BaSBr in Immm, #71; optPBE-vdW; conventional cell volume (12 atoms) 428.7 Å³
molybdenum niobium nitride Mo2NbN3 in P-6, #174; DFT-r2SCAN; volume of the unit cell 66.28 Å³; number of atoms in the cell 6